First-principles data

Crystal	Symmetry	Functional	Effective mass of electrons [m₀]
GeAs4Se7	P-3m1	HSE06 with spin-orbit coupling where it matters	0.22